Calculated properties

monoclinic Ru4VNb5 in C2/m, #12; r2SCAN; elastic stiffness constant C11 345 GPa; elastic stiffness constant C12 157 GPa; elastic stiffness constant C13 160 GPa; elastic stiffness constant C22 353 GPa; elastic stiffness constant C23 185 GPa; elastic stiffness constant C33 344 GPa